rock-salt yttrium antimonide (Fm-3m, #225) by PBE → volume of the unit cell (Z = 4) 238.8 Å³
Sn3Ge3SeS2Te3 (Cm, #8) by PBEsol → unit cell volume 613.1 Å³, number of atoms in the cell 24
Sr4S3 (Pm-3m) by r2SCAN → cell volume V (Z = 1) 221.0 Å³, volume per atom 31.57 Å³
wurtzite zinc telluride (P63mc, #186) by HSEsol → cell volume (Z = 2) 112.0 Å³
ZrTiC2 (Pmmn, #59) by PBEsol → volume of the unit cell 90.80 Å³, number of formula units Z 2
CoTiO3 (R-3) by HSE06 → unit cell volume (hexagonal axes) 307.8 Å³, number of formula units Z 6
Rb3Li2Zn2Te7 (C2/m, #12) by r²SCAN+rVV10 → volume of the conventional unit cell 892.6 Å³, number of formula units Z 2
YNi4InAl2 (R-3m, #166) by MACE-MPA-0 (machine-learned potential) → conventional cell volume (hexagonal axes, Z = 3) 382.3 Å³
YZr3N4 (P63/mmc) by r2SCAN → unit cell volume (16 atoms) 201.4 Å³, volume per atom 12.59 Å³
Cu8Ti15SiO40 (P1, #1) by HSE06 → cell volume (64 atoms) 667.5 Å³, volume per atom 10.43 Å³
Sr3Sc2O5Cl2 (I4/mmm, #139) by r2SCAN → conventional cell volume 399.1 Å³, number of formula units Z 2, volume per atom 16.63 Å³
MgZn3Se4 (I-42m) by r2SCAN → cell volume 377.1 Å³, number of formula units Z 2
CaZn (Cmcm, #63) by LDA → unit cell volume 191.7 Å³, number of formula units Z 4
Ti3Ru2Au (P4/mmm, #123) by PBEsol → cell volume V (Z = 1) 90.01 Å³, volume per atom 15.00 Å³
ZrBeSi (P63/mmc, #194) by PBE → cell volume (Z = 2) 87.42 Å³, volume per atom 14.57 Å³
Cs3Li2I5 (Imm2, #44) by PBEsol → unit cell volume (20 atoms) 798.3 Å³